First-principles data

Q: What does DFT-r2SCAN give for Ti2Ni2Sn (Cmmm, no. 65)?
A: The DOS at EF with SOC is 0.55 per eV per atom.